DFT results

PBE gives K$_2$YCuI$_6$ (Fm$\bar{3}$m, No. 225) a unit cell volume of 1644 Å³ and a number of formula units Z of 4. HSE06 gives rocksalt InAs (Fm$\bar{3}$m, No. 225) a unit cell volume of 183.0 Å³, a number of atoms in the cell of 8 and a volume per atom of 22.87 Å³.